Q: What does r²SCAN+rVV10 give for orthorhombic Cs2NaVTe4 (Fddd)?
A: The magnetic moment is 0.00 μB/formula unit.

Task: estimate the HSE06 result for rhombohedral calcium zirconium oxide (R3c).
Answer: magnetic moment 0.00 μB/formula unit

Q: What does r²SCAN give for monoclinic Na8Cu3Mn2O10 (Cm) (remark: another spin order may be lower)?
A: The total magnetic moment per formula unit is 10.99 μB.

Task: estimate the BEEF-vdW result for tetragonal CoPd3 (P4/nmm) (remark: another spin order may be lower).
Answer: magnetic moment 2.50 μB per formula unit